Computed values

With r2SCAN meta-GGA, we obtain for Pd₂Cu [I4/mmm] a Pd 4d orbital occupancy per atom of 9.4, an occupied Pd 4d band center relative to the Fermi level of -2.47 eV, a Cu 3d orbital occupancy per atom of 9.8 and an occupied Cu 3d band center relative to the Fermi level of -2.05 eV.